Calculated properties

- CuO6PtSb in P-31c: DFT (r2SCAN) energy above hull 106 meV/atom, cohesive energy 4.11 eV/atom, states at Fermi level 0.29 per eV per atom, unenhanced Sommerfeld coefficient 6.21 mJ/(mol K²), density 8.05 g/cm³, formation energy with spin-orbit coupling -0.874 eV/atom